Computed values

Crystal; Symmetry; System; Theory; n (film, λ = 365 nm); Extinction coefficient κ of the film at a wavelength of 365 nm
Li4Ni3Ti3Nb2O16; P1; gap: HSE06, wavelength: 365, period: 100, width: 30, height: 150; r2SCAN+U with the gap of HSE06, with independent particles; 2.27; 0.00
CaMn2Bi2; P-3m1; gap: own, wavelength: 365, period: 100, width: 30, height: 150; r2SCAN, with independent particles; 2.96; 2.28